tetragonal RhCu2Be2 in I4/mmm by r²SCAN => unit cell volume (10 atoms) 104.5 Å³
tetragonal Sr2ZrTiO6 in P4/mmm by revPBE => unit cell volume (10 atoms) 136.0 Å³, volume per atom 13.60 Å³
trigonal TlTa2Se4 in P-3m1 by r²SCAN => unit cell volume (7 atoms) 161.9 Å³
TlMnCrCl6 in F-43m by r²SCAN+U+rVV10 => unit cell volume (Z = 4) 913.7 Å³
triclinic MgZnHg2O4 in P-1 by AM05 => unit cell volume 103.3 Å³, number of formula units Z 1, volume per atom 12.91 Å³
Ge-I by r²SCAN+rVV10 => unit cell volume (8 atoms) 180.6 Å³, volume per atom 22.58 Å³
NbTi2CN2 in Amm2 by SevenNet-0 (machine-learned potential) => unit cell volume (Z = 2) 126.8 Å³
orthorhombic Li8SnGeO8 in Amm2 by rigid-ion Morse (force field) => unit cell volume 367.8 Å³, number of atoms in the cell 36
tetragonal ZrCo7Ga16 in I4/mmm by r²SCAN => unit cell volume 759.4 Å³, number of formula units Z 2, volume per atom 15.82 Å³
tetragonal CdZn3Te4 in I-42m by r²SCAN => unit cell volume (16 atoms) 481.8 Å³
hexagonal Na3Sr3Sb2Bi in P-62m by revM06 => unit cell volume 286.3 Å³, number of atoms in the cell 9, volume per atom 31.81 Å³
simple cubic Sb by PET-MAD-S 1.6 (machine-learned potential) => unit cell volume (1 atom) 29.27 Å³
trigonal LiTiReO6 in P312 by r²SCAN => unit cell volume 101.1 Å³, number of atoms in the cell 9, volume per atom 11.23 Å³
Cd24Zn7MnO32 in Cm by r²SCAN => unit cell volume 1928 Å³, number of formula units Z 2
Sc3PdGa3Ge2 in P-62m by LAK => unit cell volume 162.0 Å³, number of atoms in the cell 9
orthorhombic MgZr3As4 in Cmmm by r²SCAN => unit cell volume 327.2 Å³, number of atoms in the cell 16